Computed values

MACE-MPA-0 (machine-learned potential) predicts that Mg$_{2}$GeSiO$_{6}$ (Cc) has a cell volume V of 439.1 Å³ and a number of formula units Z of 4. r²SCAN+U predicts that Li$_{2}$PbPuCl$_{8}$ (P$\bar{1}$) has a unit cell volume of 342.8 Å³, a number of atoms in the cell of 12 and a volume per atom of 28.57 Å³. LDA gives AlN (P6$_{3}$/mmc) a volume of the unit cell of 59.01 Å³ and a number of atoms in the cell of 4. r²SCAN+rVV10 gives MgHg$_{2}$Zn$_{2}$Se$_{5}$ (R3m) a unit-cell volume (hexagonal axes) of 770.4 Å³ and a number of formula units Z of 3. HSE06 predicts that Si$_{5}$GeSn$_{4}$ (R3m) has a cell volume V (hexagonal axes) of 777.0 Å³ and a number of formula units Z of 3. HSE06 gives Cu2ZnSnS4 (I-4) a cell volume of 323.4 Å³ and a number of atoms in the cell of 16. rVV10 predicts that C$_{4}$H$_{6}$N$_{2}$Se$_{3}$ (P2$_{1}$/c) has a volume of the unit cell (Z = 8) of 1599 Å³. LDA predicts that Zr$_{2}$Ni$_{2}$Ge$_{3}$Si (Pm) has a conventional cell volume of 119.6 Å³ and a number of atoms in the cell of 8. HSE06 predicts that W$_{3}$Cr (Fm$\bar{3}$m) has a cell volume (16 atoms) of 236.6 Å³. rVV10 predicts that ZrMo$_{2}$O$_{8}$ (P$\bar{3}$m1) has a conventional cell volume (Z = 1) of 176.0 Å³. r2SCAN gives Au$_{3}$Zn (P4/mmm) a unit cell volume (4 atoms) of 66.26 Å³ and a volume per atom of 16.56 Å³. r²SCAN+D3(BJ)-ATM+SOC predicts that MgScAg$_{4}$ (F$\bar{4}$3m) has a unit cell volume of 455.2 Å³ and a number of atoms in the cell of 24. TM gives PdIn$_{2}$ (Fm$\bar{3}$m) a cell volume V (12 atoms) of 256.5 Å³. r2SCAN predicts that KGa2Mo6N9 (P-6) has a unit cell volume (Z = 1) of 222.5 Å³ and a volume per atom of 12.36 Å³. r²SCAN+SOC predicts that SbTe$_{5}$ (P2/m) has a cell volume V (6 atoms) of 201.1 Å³. MACE-MPA-0 (machine-learned potential) predicts that Li$_{2}$CuSb (F$\bar{4}$3m) has a volume of the conventional unit cell (16 atoms) of 251.2 Å³. r²SCAN+rVV10 gives SnBi$_{4}$S$_{7}$ (P$\bar{3}$m1) a volume of the unit cell (Z = 1) of 309.8 Å³ and a volume per atom of 25.82 Å³. r2SCAN gives LiCuIn2Se4 (I-4) a cell volume (Z = 2) of 405.1 Å³ and a volume per atom of 25.32 Å³. r2SCAN predicts that BeCo$_{2}$O$_{4}$ (Fd$\bar{3}$m) has a unit cell volume of 450.8 Å³ and a number of atoms in the cell of 56. PBE predicts that LaGdCu$_{7}$ (Cmc2$_{1}$) has a conventional cell volume (36 atoms) of 587.2 Å³. PBE predicts that Cu (Fd$\bar{3}$m) has a unit cell volume of 308.2 Å³ and a number of atoms in the cell of 24. r2SCAN gives Hf8In2Al2N5 (P-3m1) a cell volume (17 atoms) of 263.8 Å³. optB88-vdW predicts that RuAuZnSn (F-43m) has a unit cell volume of 270.8 Å³ and a number of formula units Z of 4. PET-OMat-S (machine-learned potential) gives GeSiO$_{4}$ (P2$_{1}$/c) a unit cell volume (12 atoms) of 99.01 Å³. r2SCAN gives zinc-blende InBi a volume of the conventional unit cell (8 atoms) of 308.5 Å³ and a volume per atom of 38.56 Å³. rVV10 predicts that C$_{5}$H$_{16}$N$_{2}$O$_{10}$P$_{2}$ (P$\bar{1}$) has a unit cell volume (70 atoms) of 607.7 Å³. PBEsol gives Sc$_{4}$AsS$_{3}$ (I4/mmm) a unit cell volume of 284.4 Å³ and a number of atoms in the cell of 16. r2SCAN gives CdScAlSe$_{3}$Te (P1) a volume of the unit cell (Z = 1) of 207.2 Å³ and a volume per atom of 29.60 Å³. MACE-MPA-0 (machine-learned potential) gives anatase TiO$_{2}$ a unit cell volume (12 atoms) of 141.7 Å³. r2SCAN gives LaIrC$_{2}$ (Cc) a unit cell volume (Z = 4) of 243.7 Å³. r2SCAN gives La$_{2}$PdPtAl$_{2}$ (Pmc2$_{1}$) a unit cell volume of 262.6 Å³ and a number of atoms in the cell of 12. r²SCAN+rVV10 gives PdN$_{2}$Se (Cmcm) a conventional cell volume of 370.4 Å³ and a number of atoms in the cell of 16.